{"formula": "Dy2Ru2GaSi3", "sg": "Amm2, orthorhombic", "xc": "r2SCAN", "unit-cell volume (16 atoms) [Å³]": 284.8}
{"formula": "matlockite PbFCl", "xc": "SevenNet-l3i5 (machine-learned potential)", "unit-cell volume (Z = 2) [Å³]": 126.8, "volume per atom [Å³]": 21.13}
{"formula": "Ga5InN6", "sg": "R3, rhombohedral", "xc": "r2SCAN", "unit-cell volume (hexagonal axes) [Å³]": 434.5, "number of atoms in the cell": 36}
{"formula": "SnV2O6", "sg": "P-31m", "xc": "r2SCAN", "unit-cell volume (9 atoms) [Å³]": 93.51}